Simulation summary

Y$_6$Al$_2$Sn in Immm by r2SCAN meta-GGA → unsigned on-site spin magnetic moment (Y, w/ SOC) 0.18 Bohr magnetons
SnTe$_3$O$_8$ in Ia-3, Fe$_{\mathrm{Sn}}$ defect by r2SCAN with HSE06 band edges (remark: further charges may be stable) → E(-/+) - E$_{VBM}$ 1.34 eV, E$_{CBM}$ - E(-/+) 3.31 eV, E(2-/-) - E$_{VBM}$ 3.73 eV, E$_{CBM}$ - E(2-/-) 0.93 eV
Sc$_2$Ti$_3$B$_2$C$_4$ in P6$_3$/mmc by r2SCAN meta-GGA → average volume per atom 10.6 Å³/atom
SiSeS in Ima2, holes by HSE06 + SOC → S at carrier concentration 1e+18 cm⁻³ and T = 900 K 756 μV K⁻¹, S at carrier concentration 1e+19 cm⁻³ and T = 900 K 558 μV K⁻¹, S at carrier concentration 1e+20 cm⁻³ and T = 900 K 360 μV K⁻¹, S at carrier concentration 1e+21 cm⁻³ and T = 900 K 163 μV K⁻¹
CoSi(111) on top of MgAl$_2$Se$_4$(0001) by r2SCAN+rVV10 → minimum interfacial distance 2.33 angstrom, interface dipole 0.975 eV
Ca$_2$LaZn$_2$Si$_2$ in R-3m by r2SCAN+rVV10 → stiffness coefficient c$_{11}$ 137 GPa, stiffness coefficient c$_{12}$ 24.0 GPa, stiffness coefficient c$_{13}$ 16.8 GPa, stiffness coefficient c$_{33}$ 65.4 GPa, stiffness coefficient c$_{44}$ 14.7 GPa, stiffness coefficient c$_{14}$ 4.6 GPa
Tl2CaP4O12 in I-4 by r2SCAN + SOC → spin splitting ΔE$_{VB}$ 0.00 meV, conduction band spin-splitting energy 200 meV
Ca$_2$YbCu$_2$O$_4$Br$_2$ in I4/mmm by r2SCAN+U+rVV10 → mean Ca Bader volume 12.7 Å^3, mean Yb Bader volume 12.4 Å^3, mean Cu Bader volume 10.1 Å^3, mean O Bader volume 11.7 Å^3, mean Br Bader volume 34.0 Å^3
BaPtIrGe$_2$ in I-4m2 by MACE-MPA-0 (machine-learned potential) → E$_{form}$ -0.64 eV atom⁻¹
Sr2MgPt4As3 in P-4m2 by r2SCAN meta-GGA → mean Sr Bader volume 17.8 Å^3, mean Mg Bader volume 6.1 Å^3, mean Pt Bader volume 25.2 Å^3, mean As Bader volume 19.2 Å^3
Y$_2$Zr$_2$BiSb in Cmcm by N12 → density of states within about 0.4 eV of the Fermi energy 0.968 states/eV per atom
C-type Dy$_2$O$_3$, N$_{\mathrm{O}}$ defect by r2SCAN with HSE06 band edges → 300 K emission peak width (FWHM) for capture of a CBM electron by the 0 charge state 0.62 eV